DFT results

Within OFR2, monoclinic Hf4 S10 Sn1 (space group C2/m, no. 12) is found to have a calculated E_g of 1.07 eV.

monoclinic C1 La6 Te5 (space group C2/m, no. 12) was studied in r2SCAN+rVV10, where its bulk elastic modulus equals 60 GPa.